First-principles data

At the r²SCAN level, Cu4 Fe1 S4 (I-42m, tetragonal) (at 4.5 GPa) shows a net magnetic moment μ of 0.44 μ_B/atom.

According to PBEsol+SOC, Ag1 As1 Cu1 O4 (I-4, tetragonal) (+4.5% shear strain between [100] and [001]) has a net magnetic moment μ of 0.14 μ_B/atom.

At the LDA level, Co4 Nb1 W2 (I4mm, tetragonal) (on the lattice of NbW2Mo4) shows a net magnetic moment μ of 0.91 μ_B/atom.

At the r²SCAN+U level, SrTi11O20 (P-1) shows a net magnetic moment μ of 0.00 μ_B/atom.

At the r²SCAN level, Al2 Ba2 Ge1 Li2 Mg2 N8 Si1 (P1, triclinic) shows a net magnetic moment μ of 0.00 μ_B/atom.

According to PBEsol, Fe1 Ru1 Zn6 (Cmcm, orthorhombic) (+0.75% shear strain between [010] and [001]) has a net magnetic moment μ of 0.00 μ_B/atom.

According to PBEsol, the (100) surface of Ta4Co5 (I4/mmm) (4.0 Å film) has a net magnetic moment μ of 0.70 μ_B/atom.

According to r²SCAN, Al1 O3 Ti1 (R32, rhombohedral) has a net magnetic moment μ of 0.20 μ_B/atom.

According to r²SCAN, Ni3VTe4 (P-43m) has a net magnetic moment μ of 0.30 μ_B/atom.

At the r²SCAN level, Ba2In (I4/mmm) shows a net magnetic moment μ of 0.00 μ_B/atom.

At the r²SCAN+U level, Ba16 Ga1 Mn7 O32 (C2/m, monoclinic) (remark: the magnetic order is undecided) shows a net magnetic moment μ of 0.05 μ_B/atom.

According to r²SCAN, O1 Sc8 (P-3m1, trigonal) (remark: the magnetic order is undecided) has a net magnetic moment μ of 0.62 μ_B/atom.